Calculations on Sn2Cs2Sb2Te [C2/m] with r²SCAN+rVV10 yield a CIELAB lightness of 61, an a* of 1, a yellowness (b*) of -3 and a CIELAB chroma C* of 3. Calculations on AlPd2Ba [R-3m] with r2SCAN yield a CIELAB lightness of 75, an a* of 5, a yellowness (b*) of 5 and a CIELAB chroma C* of 8.